Simulation summary

Compound, Symmetry, Case, Functional, Result
Y2Ag2Te3Se, Cm, at 300 K, r2SCAN+rVV10, lattice thermal conductivity 0.83 W/(m K); kL (no isotope scattering) 0.83 W/(m K); lattice thermal conductivity at a crystallite size of 100 nm 0.65 W/(m K); thermal diffusivity α (lattice only) 0.57 mm²/s; volumetric heat capacity at constant volume 1.44 MJ/(m³ K); heat-capacity-weighted mean anharmonic linewidth relative to frequency (%) 6.7
Mo3VS2Se6, Pm, +2.4% biaxial strain in the (001) plane, mBEEF, DOS within ~0.4 eV of EF 0.296 states/eV per atom